Computed values

Rb2K2AuBr2Cl in P2/m, no. 10 by DFT-r2SCAN → theoretical density 3.516 g/cm³, mean nearest-neighbor separation 3.329 Å, a-axis lattice constant 8.228 Å, cell parameter along the b axis 4.729 Å, cell parameter along the c axis 8.256 Å, conventional unit cell angle β 109.5 deg
quadruple perovskite NdCu3Fe4O12 by r²SCAN+U → theoretical density 6.15 g/cm³, decomposition energy (negative if stable) 0 meV atom⁻¹
LaZnGe2 in P21/m, no. 11 by DFT-r2SCAN → theoretical density 6.74 g/cm³
a-(Al2O3)0.61(Nb2O5)0.39 by r²SCAN+rVV10 (remark: a learned potential made the glass) → density (d) 3.935 g/cm³, elastic modulus (E) 125.379 GPa, average coordination number of the cations 5.078, average nearest-neighbor bond length 1.888 Å, formation energy per atom (E_form) -3.048 eV atom⁻¹
Bi3AsTe6 in R3m by rev-vdW-DF2 → theoretical density 7.37 g/cm³, decomposition energy (negative if stable) 14 meV atom⁻¹
a-Ge13As35Se52 by r²SCAN+rVV10 (remark: a learned potential made the glass) → density (d) 4.343 g/cm³, elastic modulus (E) 16.199 GPa, mean coordination number ⟨r⟩ 2.607, average nearest-neighbor bond length 2.422 Å, formation energy per atom (E_form) -0.076 eV atom⁻¹
Cu(BF4)F in P21/c, no. 14 by r²SCAN+U+rVV10 → theoretical density 3.40 g/cm³
ThRhSn in P-62m, no. 189 by DFT (LDA) → theoretical density 11.70 g/cm³, decomposition energy (negative if stable) -105 meV atom⁻¹, D(E_F) 0.22 per eV per atom